First-principles data

Ag₂VSe₄ (P4̄2m); r2SCAN+rVV10 (remark: without LO-TO splitting); highest optical phonon frequency at Γ 364 cm^-1